## MgInGa4S8 (F-43m)
HSE06 results
frequency of the lowest Γ-point optical mode (negative values denote imaginary frequencies): 68.94 1/cm

## (102)-oriented tetragonal CdBe3Se4 surface (I-42m)
r2SCAN results
surface ionization energy: 6.16 eV

## monoclinic Hg4Se3Te (Cm)
PBEsol results
ΔEf: -0.18 eV atom⁻¹

## tetragonal RuAu2O5 (I4mm), in the unit cell of RuCu2O5
r²SCAN+D3(BJ) results
mean nearest-neighbour distance: 1.866 angstrom
mean Au-site bond distance (CN = 4): 1.987 angstrom

## orthorhombic Ba2ReO5 (Pnma)
r2SCAN results
arithmetic mean of the phonon frequencies: 291 1/cm
ΘD from the first moment of the phonon DOS: 559 K
largest gap in the phonon spectrum: 84 1/cm
E_ZPE: 54.2 meV per atom
specific heat capacity at constant volume cV (T = 298 K): 0.302 kJ/(kg K)

## monoclinic C14H12Cl2N2O2Os (C2/c)
r²SCAN+rVV10 results
principal component of the electric field gradient at the nitrogen site: -4.34 ×10²¹ V/m²
absolute value of the nuclear quadrupole coupling constant of nitrogen: 2.15 MHz
highest-frequency N NQR line: 1.74 MHz

## beta-CuCNS (P6_3mc), Hf_Cu, substitution level 1/8
r²SCAN+D3(BJ) results
total magnetization of the cell: 3 Bohr magnetons
largest local magnetic moment (spin contribution): 0.536 Bohr magnetons

## Cu6Zn (R-3), (10-11) surface, 4.2 Å film
r²SCAN+D3(BJ) results
near-Fermi-level density of states (DOS, window half-width ≈ 0.2 eV): 0.317 states/eV per atom

## rhombohedral CsZn2(BO3)Cl2 (R32)
r2SCAN results
remark: signs depend on the cell's orientation
second-order non-linear optical coefficient d11: 0.60 pm/V

## CsNb12C8Se8 (P-3m1), (0001) surface
r2SCAN results
surface energy σ: 0.18 J m-2

## Y4SbAs2Se (P2/m)
r²SCAN+rVV10 results
small-sphere absorption in water over the 400–700 nm range: 10 μm²/μm³
small-sphere absorption in water over the 700–1350 nm range: 11 μm²/μm³

## cubic Ca2AlNbO6 (Fm-3m)
SevenNet-l3i5 (machine-learned potential) results
GH: 91.56 GPa
Young's modulus (Voigt–Reuss–Hill average): 234.1 GPa
elastic stiffness c11: 297.1 GPa
elastic stiffness c12: 115.4 GPa
elastic stiffness c44: 92.04 GPa
Hill-averaged Poisson ratio: 0.278

## tetragonal CsCd4Bi3 (P4/mmm)
LDA results
remark: doubtful: it relaxed to a cell whose proportions differ from the given one's by over 8%
near-Fermi-level density of states (DOS, window half-width ≈ 0.2 eV): 0.215 states/eV per atom

## CaCoP2O7 (P21/c)
HSE06 results
computed minimum direct band gap: 5.02 eV

## amorphous Al36Si34Y30 oxynitride with 11% N
r²SCAN+rVV10 results
remark: a learned potential made the glass; this method failed its lab check; its conductivities tend to be low
κAF at 600 K: 1.03 W/(m K)

## tetragonal PtVO4 (I4_1md)
r2SCAN results
incompressibility: 262 GPa

## monoclinic Li2Ni3RhO8 (C2/m)
r²SCAN+U results
ΔEf: -1.26 eV atom⁻¹

## Pnma Ir2Si(010) on P-4m2 CdZnTe2(100) [zincblende (110)]
r²SCAN+rVV10 results
shortest interfacial contact distance: 2.49 angstrom
interfacial dipole: 0.99 eV

## tetragonal Hf5FeRh4 (P4/mmm)
r2SCAN results
magnitude of the spin contribution to the iron magnetic moment in the presence of SOC: 1.75 Bohr magnetons

## rhombohedral Cu2MgRh4S8 (R-3m), positive charge carriers (holes)
HSE06 + SOC results
thermopower S with 1e+18 carriers/cm³ at 900 K: -280 uV/K
thermopower S with 1e+19 carriers/cm³ at 900 K: 514 uV/K
thermopower S with 1e+20 carriers/cm³ at 900 K: 428 uV/K
thermopower S with 1e+21 carriers/cm³ at 900 K: 231 uV/K

## tetragonal Sr2InGa7 (P-4m2)
r2SCAN results
electronic density of states at the Fermi level N(EF): 0.23 per eV per atom

## tetragonal Pt2Ag (I4/mmm), Au_Pt, substitution level 1/18
HSE06 results
substitutional energy: -0.12 eV

## monoclinic SrSi7N10 (Pc), V_Si, 2a site (0.84, 0.4, 0.59), most favorable growth conditions for the defect
r²SCAN with HSE06 band edges results
formation energy at the VBM for charge state +1: 7.16 eV
formation energy at the VBM for charge state -3: 13.84 eV
formation energy at the VBM for charge state -4: 17.16 eV

## cubic Pd3In (Pm-3m), [111] axis strained uniaxially by -0.8%
r2SCAN results
volume per atom: 16.0 Å3/atom